PBEsol with Hubbard-I f levels predicts that Ir2NpGe2 (space group No. 129) has a computed energy gap within Hubbard-I (either gapless or with a 4f level as a gap edge) of 0.0 eV.